Simulation summary

Task: estimate the r²SCAN result for Y8Ge3PSe4 (R-3m).
Answer: avg. Bader charge (Y) 1.78 e, avg. Bader charge (Ge) -2.10 e, avg. Bader charge (P) -1.97 e and avg. Bader charge (Se) -1.49 e

Task: estimate the HSE result for the (100) face of RbMgBi (P4/nmm) (7.4 Å thin film).
Answer: mean nearest-neighbour (NN) spacing 3.176 Å, slab thickness between the outermost nuclei 5.341 Å and minimum nearest-neighbour distance 2.833 Å

Q: What does r2SCAN+D3(BJ) give for VS$_{2}$ (R$\bar{3}$m) (-1.6% isotropic strain within the (0001) plane)?
A: The lattice parameter a is 3.119 Å, the lattice parameter c is 17.93 Å, the mass density is 3.794 g cm⁻³, the mean nearest-neighbour (NN) spacing is 2.324 Å, the minimum first-shell coordination distance d$_{min}$ of V is 2.324 Å and the longest center-to-vertex distance in the V coordination polyhedron is 2.324 Å.

Q: What does r²SCAN give for the (310) face of VMo (Pm$\bar{3}$m)?
A: The work function φ is 3.86 eV.

Q: What does r2SCAN+rVV10 give for InSnSe (P-3m1)?
A: The shortest In–Se distance is 2.70 Å and the d$_{NN}$(Sn–Sn) is 2.73 Å.

Q: What does r²SCAN give for Yb$_{3}$AgO$_{6}$ (P$\bar{1}$)?
A: The spacing between the uppermost valence band and the next one of like spin is 0.00 eV.

Task: estimate the r²SCAN result for Ca$_{2}$Au$_{6}$Ge$_{3}$ (P$\bar{6}$2m).
Answer: gold 5d occupation number per atom 9.7, normalized first moment of the occupied Au 5d projected density of states about E$_{F}$ -4.95 eV, germanium 4s occupation number per atom 1.6, normalized first moment of the occupied Ge 4s projected density of states about E$_{F}$ -9.12 eV, germanium 4p occupation number per atom 3.4 and normalized first moment of the occupied Ge 4p projected density of states about E$_{F}$ -3.68 eV

Task: estimate the evGW0 result for Tl3AsSe3 (R3m) (on the r2SCAN+rVV10 structure).
Answer: calculated energy gap 1.41 eV
Experimentally, it has a band gap of 1.3 eV.

Q: What does r2SCAN+rVV10 give for CsTlInCl3 (C2/m)?
A: The shortest In–Cl distance is 2.76 Å, the shortest Tl–Cl distance is 2.91 Å and the shortest Cs–Cl distance is 3.36 Å.

Q: What does r²SCAN give for Y$_{2}$Co$_{5}$P$_{2}$ (P4/mmm) (+3% isotropic strain within the (001) plane)?
A: The calculated energy gap is 0.00 eV.

Task: estimate the r²SCAN result for Pt$_{5}$Zn$_{2}$Ga (Pbam).
Answer: density of states at the Fermi level with spin-orbit coupling 0.39 per eV per atom

Task: estimate the HSE result for CuInW2O8 (C2/c).
Answer: calculated direct gap E$_{g}$^dir 1.75 eV

Q: What does r²SCAN give for Co$_{4}$As$_{3}$S$_{5}$ (R3)?
A: The DOS(E$_{F}$) is 0.28 per eV per atom.

Task: estimate the r²SCAN result for the (110) face of Cs$_{12}$CrIr$_{3}$F$_{28}$ (Immm) (remark: perhaps lowered by a distortion).
Answer: surface energy per unit area 0.25 J/m^2

Task: estimate the r²SCAN result for Si$_{3}$O$_{4}$ (P4/nmm).
Answer: mass density 1.89 g cm⁻³, decomposition energy ΔE$_{d}$ (compound minus competing phases) 123 meV atom⁻¹ and E$_{coh}$ 6.09 eV/atom

Q: What does EAM (force field) give for Fe$_{3}$Co$_{2}$Pt (P$\bar{3}$m1)?
A: The volume per atom is 11.5 Å³/atom.

Task: estimate the r2SCAN+U result for Tl$_{2}$HgNpCl$_{8}$ (P2/m).
Answer: calculated energy gap 2.12 eV

Task: estimate the r²SCAN result for HoNiO$_{3}$ perovskite (Pnma).
Answer: ΔH$_{f}$ -2.57 eV/atom

Task: estimate the GGA-PBEsol result for Zn2SnSiAs4 (I-42m).
Answer: volume per atom 23.0 Å³/atom

Q: What does r²SCAN give for CoRuIr (Imm2)?
A: The J$_{s}$ is 0.42 T and the P(E$_{F}$) is -22 %.

Task: estimate the r2SCAN, harmonic result for CdSe2O5 (C2/c).
Answer: r2SCAN wavenumber of the lowest Γ-point optical phonon (negative when imaginary) -24 cm⁻¹, frequency of the top phonon branch at Γ at the r2SCAN level, ignoring LO-TO splitting 874 cm⁻¹, DFT (r2SCAN) frequency of the lowest-lying period-doubling lattice mode (imaginary taken as negative) -33 cm⁻¹, largest imaginary phonon frequency (r2SCAN, given as negative, 0 if none) -33 cm⁻¹ and r²SCAN maximum phonon frequency ω$_{max}$ 912 cm⁻¹

Task: estimate the r2SCAN with the coupling to phonons result for Li$_{4}$CuGa$_{3}$ (R3m) (spin-orbit: if heavy).
Answer: Sommerfeld coefficient γ (r2SCAN, SOC-corrected where applicable) 5.88 mJ/(mol K²)

Task: estimate the HSE result for Cs$_{3}$F$_{2}$Cl (P$\bar{3}$m1).
Answer: ΔH$_{f}$ -2.48 eV/atom

Q: What does r²SCAN give for ScTiCu$_{4}$Al$_{2}$ (I4$_{1}$/amd)?
A: The DOS(E$_{F}$) is 0.27 per eV per atom.